Computed values

Q: What does DFT (r2SCAN) give for BaLa₂Ir in R3m?
A: The nearest neighbours (La–Ir) is 2.88 Å.